triclinic C14H13AgBF4N5 in #2 by r2SCAN+rVV10 → mean Bader charge on silver atoms 0.61 e, mean Bader charge on boron atoms 2.51 e, mean Bader charge on carbon atoms 0.32 e, mean Bader charge on nitrogen atoms -1.13 e, mean Bader charge on hydrogen atoms 0.12 e, mean Bader charge on fluorine atoms -0.87 e
orthorhombic BeZnTe2 in #31, electron carriers by r2SCAN with spin–orbit coupling → Seebeck coefficient at 300 K and a carrier concentration of 1e+18 cm⁻³ -544 μV/K, Seebeck coefficient at 300 K and a carrier concentration of 1e+19 cm⁻³ -352 μV/K, Seebeck coefficient at 300 K and a carrier concentration of 1e+20 cm⁻³ -186 μV/K, Seebeck coefficient at 300 K and a carrier concentration of 1e+21 cm⁻³ -56 μV/K
monoclinic CdC4N2H4Cl2 in #12 by r2SCAN+rVV10 → C46 -2.5 GPa
orthorhombic Zn8PdIr2 in #71 by r2SCAN → V/N 14.3 Å3/atom
P63/m AcBr3(10-11)/Pm-3m BaSnO3(100) interface by r2SCAN+rVV10 with HSE06 band edges → valence band offset (film relative to the substrate) 1.44 eV, conduction band offset (film relative to the substrate) 3.79 eV
amorphous La74Al15Zr6Hf5 oxide by r2SCAN+rVV10 (remark: a learned potential made the glass) → Born effective charge averaged over Al atoms 2.64 e, Born effective charge averaged over Hf atoms 4.83 e, Born effective charge averaged over La atoms 4.08 e, Born effective charge averaged over O atoms -2.54 e, Born effective charge averaged over Zr atoms 4.88 e
Ruddlesden-Popper Ba2SnO4 in I4/mmm, Sr substituting for Ba, 1 in 10 by r2SCAN → a-axis lattice constant 4.148 Å, unit-cell parameter c 13.25 Å, mean distance between the dopant and its 9 nearest neighbours 2.800 Å, atomic volume change ΔΩ/Ω0 -0.972 %
tetragonal La3Rh2C2N3 in #139 by r2SCAN → density of electronic states at εF 0.23 per eV per atom
orthorhombic C6H6CuN5 in #59 by r2SCAN+rVV10 → F_vib(50 K) 177 meV per atom, F_vib(100 K) 174 meV per atom, F_vib(200 K) 164 meV per atom, F_vib(298 K) 148 meV per atom, F_vib(600 K) 75 meV per atom, F_vib(1000 K) -63 meV per atom
orthorhombic Tl2RbBr3 in #71 by r2SCAN+rVV10 → effective mass of electrons 0.67 m₀
orthorhombic Al3La4Si in #25 by r2SCAN → mean Bader charge on lanthanum atoms 1.20 e, mean Bader charge on aluminum atoms -0.88 e, mean Bader charge on silicon atoms -2.16 e
cubic Co4Mn3Ti in #229 by r2SCAN → Ti-site Vzz 0.00 ×10²¹ V/m², Mn-site Vzz 0.96 ×10²¹ V/m², (Vxx − Vyy)/Vzz at the Mn site 0.00, magnitude of CQ(Mn) 7.68 MHz, highest nuclear quadrupole resonance frequency of manganese 2.30 MHz, Co-site Vzz 3.47 ×10²¹ V/m²
triclinic BiAu6In3Sb2 in #1 by HSE06 → V/N 22.3 Å3/atom
tetragonal Pd3Cr in #139, under an applied pressure of 10 GPa by r2SCAN → density of states N(E) averaged over approximately EF ± 0.2 eV 1.151 states/eV per atom, spin polarization ratio near the Fermi energy 67.80 %, maximum site-projected spin moment 3.411 μB
tetragonal Ag2Y(101) surface in #139, terminated by half a layer of Ag, with Ag beneath by r2SCAN → WF 3.96 eV
orthorhombic PdVTa4 in #38, under uniaxial strain of +1% in the [100] direction by SOGGA → density of states N(E) averaged over approximately EF ± 0.2 eV 0.915 states/eV per atom, elastic strain energy 0.739 meV per atom, uniaxial stress (tension positive) 1.516 GPa
PuB12 in Fm-3m, (001) surface, 7.4 Å film by PBEsol+SOC → density of states N(E) averaged over approximately EF ± 0.2 eV 0.518 states/eV per atom, maximum site-projected spin moment 3.967 μB, maximum absolute site-resolved orbital moment m_orb 1.412 μB
orthorhombic SrSb2Te4 in #63 by r2SCAN+rVV10 shifted to the HSE06 gap → static refractive index n(0) 4.91, electronic part of the relative permittivity (εel) 24.1, index of refraction n for 589 nm light 5.02, birefringence in the long-wavelength limit 0.965, refractive-index anisotropy at 589 nm 2.131, direct absorption onset at α = 1 μm⁻¹ 0.65 eV
Ga5N3P2 in R3m by MVS → density of states N(E) averaged over approximately EF ± 0.2 eV 0.038 states/eV per atom
tetragonal ZnBeSi2P4 in #82 by r2SCAN with spin–orbit coupling → S (undoped, 900 K) -88 μV/K
cubic NpLuBa2O6 in #225 by r2SCAN → calculated electronic band gap 1.05 eV
BaBiBS4 in C2/m, La on Ba's site, in the growth that favours it most by r2SCAN with HSE06 band edges (remark: further charges may be stable) → formation energy for EF in the middle of the band gap -0.05 eV
Ta4Ni5Sn5 in I-4 by r2SCAN → energy above the convex hull 0.0 meV per atom, cohesive energy 5.34 eV atom⁻¹, D_calc 10.32 g cm⁻³, formation energy with SOC -0.239 eV atom⁻¹
monoclinic Al2Ga2BAs5 in #8, Cm-type order, 58% pairs of dissimilar atoms by HSE06 → a-axis lattice constant 3.860 Å, unit cell dimension b 6.711 Å, unit-cell parameter c 8.758 Å, D_calc 4.642 g cm⁻³, nearest-neighbor distance averaged over all atoms 2.305 Å